First-principles data

r2SCAN+rVV10 predicts that tetragonal VNi$_{3}$ (112) on a fcc Cu (111) substrate has a work of separation W$_{sep}$ of 4.42 J m⁻², a minimum interfacial distance of 2.49 angstrom and a contact potential difference Φ(VNi$_{3}$) − Φ(Cu) of 0.0871 eV.
Boltzmann equation in r2SCAN+rVV10 gives rhombohedral MgIn$_{2}$Se$_{2}$S$_{2}$ (R$\bar{3}$m) a coherence fraction κ$_{C}$/(κ$_{P}$ + κ$_{C}$) at 300 K from r2SCAN BTE calculations of 1.59 %, a lattice thermal conductivity anisotropy ratio κ$_{max}$/κ$_{min}$ at 300 K (BTE, r2SCAN) of 6.84, a lowest principal lattice thermal conductivity at 300 K from the phonon Boltzmann equation with r2SCAN force constants of 1.63 W m⁻¹ K⁻¹, an average phonon broadening relative to mode frequency at 300 K from the BTE with the r2SCAN functional of 1.74 %, a κ$_{l}$,avg (300 K, phonon BTE, r2SCAN) of 7.95 W m⁻¹ K⁻¹ and a r²SCAN+rVV10 κ$_{l}$,avg at T = 300 K and grain size d = 50 nm of 3.8 W m⁻¹ K⁻¹.
DFT (r2SCAN) gives tetragonal Li$_{2}$PbGeS$_{4}$ (I$\bar{4}$2m) a heat of formation of -0.95 eV atom⁻¹.
DFT (r2SCAN) gives rhombohedral PdSnF$_{6}$ (R$\bar{3}$) (-0.75% equibiaxial strain in (0001)) a DOS within ~0.2 eV of E$_{F}$ of 0.914 states/eV per atom, a total energy per atom referenced to zero strain of 0.116 meV per atom and an average in-plane stress (tensile positive) of -0.105 GPa.